Computed values

According to PBEsol+DMFT, HfPtNi₄ (No. 216) (+2.25% shear strain between [001] and [110]) has a linear specific heat coefficient γ of 20.220 mJ/(mol K²). At the r2SCAN level, LaScCu2Sn2 (P-3m1) shows a formation energy relative to the convex hull of 5 meV/atom, an atomisation energy per atom of 4.34 eV atom⁻¹, a DOS(EF) of 0.35 per eV per atom, a γ_band of 4.92 mJ/(mol K²), a density of 6.94 g/cm^3 and a formation energy with SOC of -0.634 eV atom⁻¹. According to r2SCAN, LaFe2AsN (Cmcm) has a formation energy relative to the convex hull of 3 meV/atom, an atomisation energy per atom of 4.98 eV atom⁻¹, a DOS(EF) of 0.31 per eV per atom, a γ_band of 3.65 mJ/(mol K²) and a density of 7.29 g/cm^3. According to r2SCAN, L11 PtCu has a Cv(50 K) of 17.2 J/(mol K), a Cv(100 K) of 35.4 J/(mol K), a Cv(200 K) of 45.4 J/(mol K), a Cv(298 K) of 47.8 J/(mol K), a Cv(600 K) of 49.4 J/(mol K) and a Cv(1000 K) of 49.6 J/(mol K). At the r2SCAN+rVV10 level, UHTeI (No. 160) shows a formation energy relative to the convex hull of 6 meV/atom, an atomisation energy per atom of 3.99 eV atom⁻¹, a DOS(EF) of 0.08 per eV per atom, a γ_band of 0.76 mJ/(mol K²), a density of 7.87 g/cm^3 and a formation energy with SOC of -0.915 eV atom⁻¹. At the PET-MAD, harmonic, at constant volume, on a structure that the potential relaxed and DFT didn't level, YBiSnO₆ (No. 150) shows a constant-volume heat capacity CV at 298 K (MLIP, harmonic approximation) of 174.6 J/(mol K). At the r2SCAN level, 2H-silver gallium oxide (AgGaO2) (No. 194) shows a vibrational entropy at 50 K of 7.6 J/(mol K), a vibrational entropy at 100 K of 24.8 J/(mol K), a vibrational entropy at 200 K of 59.2 J/(mol K), a vibrational entropy at 298 K of 88.0 J/(mol K), a vibrational entropy at 600 K of 149.2 J/(mol K) and a vibrational entropy at 1000 K of 198.0 J/(mol K). According to r2SCAN, RhRuNbO₆ (No. 163) has a formation energy relative to the convex hull of 66 meV/atom, an atomisation energy per atom of 5.63 eV atom⁻¹, a DOS(EF) of 0.30 per eV per atom, a γ_band of 6.30 mJ/(mol K²) and a density of 6.77 g/cm^3. According to PBEsol, HfGe (No. 225) has an isotropically averaged linear thermal expansion coefficient (TEC) at room temperature of 7.869 ppm/K, a macroscopic Grüneisen parameter at room temperature of 1.462, a constant-pressure heat capacity (Cp) at room temperature of 48.06 J/(mol K) and an absolute entropy at 298.15 K of 69.76 J/(mol K). At the r2SCAN level, La₃IrAg (No. 62) shows a formation energy relative to the convex hull of 5 meV/atom, an atomisation energy per atom of 4.88 eV atom⁻¹, a DOS(EF) of 0.84 per eV per atom, a γ_band of 9.90 mJ/(mol K²), a density of 8.01 g/cm^3 and a formation energy with SOC of -0.510 eV atom⁻¹. At the r2SCAN level, Ti₅Rh₆Cu (No. 71) shows a formation energy relative to the convex hull of 15 meV/atom, an atomisation energy per atom of 5.75 eV atom⁻¹, a DOS(EF) of 0.72 per eV per atom, a γ_band of 20.5 mJ/(mol K²) and a density of 8.85 g/cm^3. At the r2SCAN+rVV10 level, non-crystalline Si₀.₃₅Al₀.₃₁B₀.₂P₀.₁₄O₁.₈₁ (remark: a learned potential made the glass) shows a vibrational entropy at 300 K of 1.70 k_B per atom and a zero-point energy (ZPE) of 106 meV/atom.